Computed values

formula  symmetry  method  K0 [GPa]
Ba2EuZn2  I4/mmm, #139  DFT (r2SCAN)  19
MgNi2Ge  P63/mmc, #194  DFT (r2SCAN)  106
Ti5Pd2C4  R-3m, #166  DFT (r2SCAN)  205
ScMn6Sn4Ge2  P6/mmm, #191  DFT (r2SCAN)  72